Calculated properties

W₄SiC₂P (P-6m2, No. 187) by AM05 => formation energy per atom 0.00 eV per atom
TiAu₂Zn (Fm-3m, No. 225) by r²SCAN => formation energy per atom -0.38 eV per atom